Simulation summary

At the r2SCAN level, PdNb$_{2}$Ti$_{6}$ (space group #2) shows a net magnetic moment of 0.00 μB per formula unit.

According to r2SCAN, tetrataenite (NiFe) has a net magnetic moment of 3.53 μB per formula unit.

At the r2SCAN level, MnMgP (space group #129) (remark: other calculations of this phase find no net moment) shows a net magnetic moment of 2.44 μB per formula unit.

At the r²SCAN+rVV10 level, Bi$_{2}$OSe$_{2}$ (space group #12) shows a net magnetic moment of 0.00 μB per formula unit.

According to r2SCAN, Pb$_{3}$Na (space group #221) has a net magnetic moment of 0.00 μB per formula unit.

At the r2SCAN level, titanium disilicide (space group #71) shows a net magnetic moment of 0.00 μB per formula unit.

According to r2SCAN, vanadium diboride (space group #141) has a net magnetic moment of 0.00 μB per formula unit.

According to HSE06, trilithium niobate (space group #121) has a net magnetic moment of 0.00 μB per formula unit.

According to r²SCAN+U, NiZnGeO$_{4}$ (space group #62) (remark: the magnetic order is undecided) has a net magnetic moment of 2.00 μB per formula unit.

At the r2SCAN level, BaReSbO7 (space group R-3) shows a net magnetic moment of 0.00 μB per formula unit.

According to r²SCAN+rVV10, KYSiSe4 (space group P21) has a net magnetic moment of 0.00 μB per formula unit.

At the r2SCAN level, MnThGeO (space group #129) shows a net magnetic moment of 0.00 μB per formula unit.